Simulation summary

Ca5IrIn2 (space group I4/mcm) by DFT-r2SCAN -> cell volume V 932.2 Å³, number of formula units Z 4
InCuOTe (space group Pmm2) by DFT-PBEsol -> cell volume V (Z = 1) 81.59 Å³, volume per atom 20.40 Å³
CdGaAsS (space group R3m) by DFT-PBEsol -> cell volume V (hexagonal axes, Z = 3) 282.7 Å³, volume per atom 23.56 Å³
SmNdFe4Co13 (space group R3m) by DFT-PBE -> cell volume V (hexagonal axes) 747.3 Å³, number of formula units Z 3, volume per atom 13.11 Å³
NaMnP2O7 (space group C2) by r2SCAN+U -> cell volume V 245.1 Å³, number of formula units Z 2
Y3Ru (space group Pnma) by DFT-PBEsol -> cell volume V (16 atoms) 410.0 Å³, volume per atom 25.62 Å³
Gd2AuAs4 (space group P-4m2) by DFT-PBEsol -> cell volume V 149.7 Å³, number of atoms in the cell 7
ScMnSi (space group Pnma) by DFT-r2SCAN -> cell volume V (12 atoms) 198.6 Å³
Heusler Ni2TiSn by r2SCAN+rVV10 -> cell volume V (Z = 4) 221.1 Å³
InTaF6 (space group R-3) by DFT-PBEsol -> cell volume V (hexagonal axes, 24 atoms) 609.6 Å³, volume per atom 25.40 Å³
GeSiC2 (space group P3m1) by MACE-MPA-0 (machine-learned potential) -> cell volume V 91.64 Å³, number of formula units Z 2, volume per atom 11.46 Å³
CdHg3SSe3 (space group Amm2) by DFT-r2SCAN -> cell volume V 457.5 Å³, number of formula units Z 2
CGeSi (space group Imma) by GFN1-xTB (tight binding) -> cell volume V (12 atoms) 187.7 Å³
Zr5Sn2Si2 (space group Cmce) by DFT-r2SCAN -> cell volume V 754.6 Å³, number of atoms in the cell 36
TiO2 (space group P6_222) by DFT-PBE -> cell volume V (9 atoms) 181.6 Å³
DyThN2 (space group R-3m) by DFT-r2SCAN -> cell volume V (hexagonal axes, Z = 3) 191.9 Å³